Simulation summary

Ga2RhV (P4/mmm) | DFT (r2SCAN) | reflectivity at 450 nm: 51 % | reflectivity at 550 nm: 52 % | reflectivity at 633 nm: 55 % | reflectivity at 650 nm: 56 %